First-principles data

Cu2NiSiS3Te [Cm] / r²SCAN+rVV10 / average volume per atom: 18.9 Å^3/atom